Calculated properties

In5Ga2Sn2 in C2/m | r²SCAN | plasma energy: 5.56 eV | rms band velocity at the Fermi level: 9.30 ×10⁵ m/s | ρ0λ product: 15.7 ×10⁻¹⁶ Ω m² | minimum plasma frequency: 4.92 eV | ħω_p (max): 6.13 eV | product of bulk resistivity and mean free path (ρ0λ) along the optimal axis: 13.3 ×10⁻¹⁶ Ω m²
La6MgCo2 in Immm | r²SCAN | plasma energy: 1.86 eV | rms band velocity at the Fermi level: 1.83 ×10⁵ m/s | ρ0λ product: 28.4 ×10⁻¹⁶ Ω m² | minimum plasma frequency: 1.71 eV | ħω_p (max): 2.03 eV | product of bulk resistivity and mean free path (ρ0λ) along the optimal axis: 24.9 ×10⁻¹⁶ Ω m²
Ti3Ta4W2 in P-1 | r²SCAN | plasma energy: 3.38 eV | rms band velocity at the Fermi level: 2.61 ×10⁵ m/s | ρ0λ product: 12.5 ×10⁻¹⁶ Ω m² | minimum plasma frequency: 3.07 eV | ħω_p (max): 3.74 eV | product of bulk resistivity and mean free path (ρ0λ) along the optimal axis: 10.5 ×10⁻¹⁶ Ω m²
Mg5Al2 in C2/m | r²SCAN | plasma energy: 7.24 eV | rms band velocity at the Fermi level: 10.6 ×10⁵ m/s | ρ0λ product: 10.5 ×10⁻¹⁶ Ω m² | minimum plasma frequency: 6.60 eV | ħω_p (max): 7.75 eV | product of bulk resistivity and mean free path (ρ0λ) along the optimal axis: 9.45 ×10⁻¹⁶ Ω m²
CaRh2In2 in P4/mbm | r²SCAN | plasma energy: 4.16 eV | rms band velocity at the Fermi level: 6.35 ×10⁵ m/s | ρ0λ product: 18.9 ×10⁻¹⁶ Ω m² | minimum plasma frequency: 4.09 eV | ħω_p (max): 4.29 eV | product of bulk resistivity and mean free path (ρ0λ) along the optimal axis: 17.2 ×10⁻¹⁶ Ω m²
MnNi2Al5 in I4/mmm | r²SCAN | plasma energy: 5.04 eV | rms band velocity at the Fermi level: 7.49 ×10⁵ m/s | ρ0λ product: 15.3 ×10⁻¹⁶ Ω m² | minimum plasma frequency: 4.94 eV | ħω_p (max): 5.09 eV | product of bulk resistivity and mean free path (ρ0λ) along the optimal axis: 14.2 ×10⁻¹⁶ Ω m²
Ti3VS4 in P2/m | r²SCAN | plasma energy: 2.51 eV | rms band velocity at the Fermi level: 2.56 ×10⁵ m/s | ρ0λ product: 21.6 ×10⁻¹⁶ Ω m² | minimum plasma frequency: 2.27 eV | ħω_p (max): 2.70 eV | product of bulk resistivity and mean free path (ρ0λ) along the optimal axis: 18.6 ×10⁻¹⁶ Ω m²
MgHf2In3 in Cmmm | r²SCAN | plasma energy: 4.42 eV | rms band velocity at the Fermi level: 6.98 ×10⁵ m/s | ρ0λ product: 18.3 ×10⁻¹⁶ Ω m² | minimum plasma frequency: 3.93 eV | ħω_p (max): 5.13 eV | product of bulk resistivity and mean free path (ρ0λ) along the optimal axis: 13.4 ×10⁻¹⁶ Ω m²